With r²SCAN, we obtain for Y₅Au₂ (C2/c) an Y 4d PDOS at E_F (states/eV/Y atom) of 0.88 and an Au 5d PDOS at E_F (states/eV/Au atom) of 0.056.